r²SCAN gives Ir2ZnIn [Fm-3m] an energy above the convex hull of 64 meV/atom, a cohesive energy of 4.70 eV per atom, a density of states at the Fermi level of 0.25 per eV per atom, an unenhanced Sommerfeld coefficient γ of 2.32 mJ/(mol K²), a calculated density of 15.44 g/cc and a spin-orbit-corrected formation energy per atom of -0.146 eV per atom. r²SCAN gives BaAuAl2 [R-3m] an energy above the convex hull of 53 meV/atom, a cohesive energy of 3.68 eV per atom, a density of states at the Fermi level of 0.43 per eV per atom, an unenhanced Sommerfeld coefficient γ of 4.04 mJ/(mol K²), a calculated density of 6.17 g/cc and a spin-orbit-corrected formation energy per atom of -0.544 eV per atom.